## C12H36Cl2MoP4 [I-42m, #121]
r2SCAN+rVV10 results
other spins edge below the valence band top: 0.18 eV
other spins edge above the conduction band bottom: 1.14 eV

## CaPuCl6 [R-3, #148]
r2SCAN+U results
other spins edge below the valence band top: 0.40 eV
other spins edge above the conduction band bottom: 1.08 eV